Computed values

With PBE+U, we obtain for Eu2PtGa10 (I4/mmm) a total magnetic moment per formula unit of 0.00 μB. Calculations on BaNiCuP2 (No. 119) with DFT (r2SCAN) yield a total magnetic moment per formula unit of 0.00 μB. Calculations on Sr16Rh8Ta7SbO48 (No. 87) with r2SCANh yield a total magnetic moment per formula unit of 0.00 μB. With rev-vdW-DF2, we obtain for Heusler Co2MnSn a total magnetic moment per formula unit of 5.03 μB. With DFT (r2SCAN), we obtain for Mg2MnReN4 (No. 121) a total magnetic moment per formula unit of 4.0 μB. Calculations on ScCo2 (P63/mmc) with hybrid DFT (HSE06) yield a total magnetic moment per formula unit of 2.83 μB. With DFT (r2SCAN), we obtain for La2MnO4 (I4/mmm) (remark: the magnetic order is undecided) a total magnetic moment per formula unit of 0.00 μB. Calculations on OsPS (No. 14) with r2SCAN+rVV10 yield a total magnetic moment per formula unit of 0.00 μB. Calculations on ReAl (Pm-3m) with DFT (r2SCAN) yield a total magnetic moment per formula unit of 0.00 μB. With DFT (r2SCAN), we obtain for Cu3VTe3Se (No. 160) a total magnetic moment per formula unit of 0.00 μB. With DFT (r2SCAN), we obtain for Na2AlH5 (No. 15) a total magnetic moment per formula unit of 0.00 μB. Calculations on Mn2IrGe (No. 123) with r2SCAN+SOC (remark: other calculations of this phase find no net moment) yield a total magnetic moment per formula unit of 7.30 μB. With r2SCAN+rVV10, we obtain for SrLa2P (R3m) a total magnetic moment per formula unit of 0.8 μB. Calculations on MgBeSi2N4 (Pmn21) with DFT (r2SCAN) yield a total magnetic moment per formula unit of 0.00 μB. Calculations on Y3ScO6 (No. 206) with r2SCAN0 yield a total magnetic moment per formula unit of 0.00 μB. With DFT (r2SCAN), we obtain for ZnBeSe2 (No. 122) a total magnetic moment per formula unit of 0.00 μB. With DFT (r2SCAN), we obtain for Ta4Co2N (No. 227) a total magnetic moment per formula unit of 2.98 μB. Calculations on KNb6Se8 (No. 174) with DFT (r2SCAN) yield a total magnetic moment per formula unit of 0.00 μB. With DFT (r2SCAN), we obtain for HgW2S4 (No. 164) a total magnetic moment per formula unit of 0.00 μB. With LAK, we obtain for KNa2P (No. 225) a total magnetic moment per formula unit of 0.00 μB. Calculations on 6H-RbNiF3 with DFT (r2SCAN) yield a total magnetic moment per formula unit of 0.00 μB. Calculations on AgVGe2O6 (No. 15) with DFT (r2SCAN) (remark: another spin order may be lower) yield a total magnetic moment per formula unit of 2.0 μB. With r2SCANh, we obtain for CsHf6(CN2)2F21 (No. 12) a total magnetic moment per formula unit of 0.00 μB. With DFT (r2SCAN), we obtain for Mg3CuAl5 (No. 164) a total magnetic moment per formula unit of 0.00 μB. Calculations on Al2Ti3S6Br6 (No. 162) with r2SCAN+rVV10 yield a total magnetic moment per formula unit of 0.00 μB. With DFT (r2SCAN), we obtain for LaYCuZn (No. 99) a total magnetic moment per formula unit of 0.2 μB. Calculations on Eu3In2P4 (Pnnm) with r2SCAN+D3 yield a total magnetic moment per formula unit of 21.0 μB. Calculations on Ni2AlSi3 (No. 115) with DFT (r2SCAN) yield a total magnetic moment per formula unit of 0.00 μB. Calculations on TiMn2P12 (No. 15) with DFT (PBE) yield a total magnetic moment per formula unit of 0.40 μB. Calculations on KSn2Cl5 (No. 140) with r2SCAN+rVV10 yield a total magnetic moment per formula unit of 0.00 μB. With r2SCAN+U+rVV10, we obtain for LiTlMn2Br6 (C2/c) a total magnetic moment per formula unit of 0.00 μB. Calculations on MgMo2O7 (P21/c) with hybrid DFT (HSE06) yield a total magnetic moment per formula unit of 0.00 μB.